First-principles data

We ran Boltzmann transport at a constant relaxation time (r2SCAN's bands fitted to HSE06's, with spin-orbit coupling) on RbKCu2H4 [P2/c] and found that its conductivity mass for p-type doping of 10²¹ cm⁻³ at 600 K is 1.67 mₑ, its Seebeck coefficient at 600 K and a hole concentration of 10²¹ cm⁻³ in the constant relaxation time approximation is 150 μV K⁻¹, its ratio of the maximum n-type power factor along the best axis to the worst-axis power factor at the same carrier concentration and 600 K is 2.9, its p-type power factor anisotropy at 600 K (best-axis peak over worst-axis value at the same doping) is 38.0, its Fermi surface complexity factor at an electron concentration of 10²¹ cm⁻³ and 600 K is 1.2 and its Fermi surface complexity factor at a hole concentration of 10²¹ cm⁻³ and 600 K is 2.5.